First-principles data

| Formula | Symmetry | Case | measured | Method | Remark | Result |
|---|---|---|---|---|---|---|
| Ba3Fe2IrO9 | No. 164 | - | - | DFT-r2SCAN | - | average spin moment ms per Fe site including the moments it induces 4.63 μB; average spin moment ms per Ir site including the moments it induces 3.04 μB |
| Nb3WPt8 | No. 71 | - | - | vdW-DF | doubtful: it includes the strain energy of another functional's geometry | ΔEf -0.5 eV/atom |
| Au2GeBi2 | No. 2 | - | - | DFT-HSE06 | - | calculated energy gap including spin-orbit interaction 0.00 eV |
| La2Cu2Zn15 | R-3m | - | - | DFT-r2SCAN | - | per-atom electron population of the occupied La(5d) states 3.3; normalized first moment of the occupied La 5d projected density of states about EF -1.99 eV; per-atom electron population of the occupied La(4f) states 0.2; normalized first moment of the occupied La 4f projected density of states about EF -1.60 eV; per-atom electron population of the occupied Cu(3d) states 9.8; normalized first moment of the occupied Cu 3d projected density of states about EF -2.94 eV |
| BaSrHgSb2 | No. 36 | - | - | PET-OMat-S (machine-learned potential) | - | frequency of the lowest Γ-point optical mode (negative values denote imaginary frequencies) 30.98 1/cm |
| C18H48Si4Sn | No. 146 | - | - | r2SCAN+rVV10 | - | carbon 2p band centre (filled states only, valence band top at zero) -4.20 eV; per-atom electron population of the occupied H(1s) states 0.6; hydrogen 1s band centre (filled states only, valence band top at zero) -4.43 eV |
| InGeP | No. 156 | - | - | DFT-HSE06 | - | calculated band gap 0.8 eV |
| Ta5GeB2 (001) | No. 140 | top layer Ge, then 2 Ta and, on the other side, top layer 2 Ta, then TaB2 | - | DFT-r2SCAN | - | average surface formation energy 2.74 J m-2; isotropic part of the mean tensile surface stress 3.6 N/m |
| BaAg(CO3)2 | C2/c | - | - | DFT-HSE06 | - | calculated Eg^dir 1.58 eV |
| L12 ScRh3 | - | - | - | DFT-r2SCAN | without LO-TO splitting | ω_max(Γ) 239 1/cm |
| YPt2Al | No. 194 | - | - | DFT-PBEsol | - | stiffness matrix element C33 198.3 GPa; stiffness matrix element C44 59.48 GPa; νH 0.337; vL (polycrystal) 4.288 km/s; polycrystalline transverse sound velocity 2.127 km/s; Debye temperature from elastic wave velocities 270.0 K |
| huntite-type DyAl3(BO3)4 | - | - | - | DFT-r2SCAN | - | highest phonon frequency ω_max 1468 1/cm; frequency of the uppermost LO branch as q → 0 1468 1/cm; average phonon frequency 585 1/cm; Debye temperature from the first moment of the phonon density of states 1123 K; largest phonon band gap 199 1/cm; vibrational energy at 0 K 108.9 meV atom⁻¹ |
| Ca4MnF10 | R-3m | - | - | r2SCAN + spin-orbit coupling | - | magnetocrystalline anisotropy energy per unit volume 0.022 MJ/m³; magnetic anisotropy energy (MAE) 0.027 meV per magnetic atom |
| NaLaCd2O4 | No. 139 | - | - | DFT-r2SCAN | - | average atomic basin volume of sodium from Bader analysis 7.6 Å³; average atomic basin volume of lanthanum from Bader analysis 17.6 Å³; average atomic basin volume of cadmium from Bader analysis 15.1 Å³; average atomic basin volume of oxygen from Bader analysis 14.1 Å³ |
| MgGeO3 | No. 155 | - | MgGeO3 (ilmenite, R-3): density 4.97 g/cm³ | DFT-r2SCAN | - | density 5.013 g/cm^3; mean NN distance 1.927 Å; a-axis length 4.991 Å; unit cell dimension c 13.35 Å; Ge-site bond length averaged over the 6 nearest neighbours 1.921 Å |
| SrPdPt2O6 | No. 65 | temp. 600 K | - | DFT-r2SCAN | - | intragranular κ_lat along the a axis (grain size 100 nm) 9.0 W m-1 K-1; lattice thermal conductivity κL of an individual 100 nm crystallite along the b axis 7.2 W m-1 K-1; κL ∥ c (within one 100 nm grain) 14 W m-1 K-1 |